Calculated properties

- CsKNpCl6 (P-31c): r2SCAN+rVV10 on-site magnetic moment m_Np 2.86 μ_B
- tetragonal CaLaMgAg (P4mm): r²SCAN on-site magnetic moment m_La 0.13 μ_B
- trigonal ZnPtAsO<sub>6</sub> (P-31c): r²SCAN on-site magnetic moment m_Pt 0.22 μ_B, on-site magnetic moment m_O 0.11 μ_B
- orthorhombic Fe<sub>2</sub>CoRuP<sub>2</sub> (Pmc2<sub>1</sub>): r²SCAN on-site magnetic moment m_Co 0.63 μ_B, on-site magnetic moment m_Ru 0.25 μ_B
- trigonal TiTaFe<sub>4</sub> (P-3m1): r²SCAN on-site magnetic moment m_Ti -0.97 μ_B, on-site magnetic moment m_Ta -0.32 μ_B
- tetragonal VCr<sub>3</sub>Ni<sub>12</sub> (P4/mmm): r²SCAN on-site magnetic moment m_V 0.24 μ_B
- trigonal YFeSbO<sub>6</sub> (P312): r2SCAN+U on-site magnetic moment m_Fe 3.38 μ_B
- tetragonal BaCaZn (P4/nmm): r2SCAN+rVV10 on-site magnetic moment m_Zn 0.06 μ_B
- tetragonal Pt<sub>2</sub>NiIn (P4/mmm): r²SCAN on-site magnetic moment m_Pt 0.12 μ_B, on-site magnetic moment m_Ni 0.71 μ_B
- tetragonal KBaPuBr<sub>6</sub> (P4<sub>2</sub>nm): r2SCAN+U on-site magnetic moment m_Pu 4.82 μ_B
- orthorhombic CaYGa (Cmcm): r²SCAN on-site magnetic moment m_Ca 0.03 μ_B
- tetragonal TiTa<sub>2</sub>Mn<sub>3</sub> (P4/mmm): r²SCAN on-site magnetic moment m_Ti -0.27 μ_B, on-site magnetic moment m_Ta -0.13 μ_B
- monoclinic Tl<sub>2</sub>W<sub>3</sub>MoO<sub>12</sub> (C2/m): r2SCAN+U on-site magnetic moment m_Mo 1.07 μ_B
- orthorhombic Cu<sub>2</sub>MnS<sub>3</sub> (Cmc2<sub>1</sub>): r²SCAN on-site magnetic moment m_Cu -0.28 μ_B, on-site magnetic moment m_Mn 3.64 μ_B
- CaFeV(P2O7)2 (P1): r2SCAN+U on-site magnetic moment m_Fe 4.04 μ_B, on-site magnetic moment m_V -1.54 μ_B
- Co10B3Sb (Fm-3m): r²SCAN on-site magnetic moment m_B -0.09 μ_B